DFT-PBEsol run on Sc2PtPd [No. 123] finished: direction-averaged ρλ = 7.893 10⁻¹⁶ Ω m², basal-plane resistivity scaling figure of merit (ρ_0λ) = 7.862 10⁻¹⁶ Ω m², ρ_0 × λ (∥ c) = 7.956 10⁻¹⁶ Ω m², VRH Poisson's ratio = 0.376, polycrystalline longitudinal elastic wave velocity v_l = 4.456 km/s, v_t (polycrystal) = 1.986 km/s
DFT-PBEsol run on MoCu2Ag [No. 123] finished: direction-averaged ρλ = 9.159 10⁻¹⁶ Ω m², basal-plane resistivity scaling figure of merit (ρ_0λ) = 7.310 10⁻¹⁶ Ω m², ρ_0 × λ (∥ c) = 18.53 10⁻¹⁶ Ω m², VRH Poisson's ratio = 0.349, polycrystalline longitudinal elastic wave velocity v_l = 5.052 km/s, v_t (polycrystal) = 2.432 km/s